DFT results

ordered Cs0.5Rb0.5N3 in #124, gap: G0W0 by G0W0@r2SCAN -> computed G0W0 direct quasiparticle gap 7.41 eV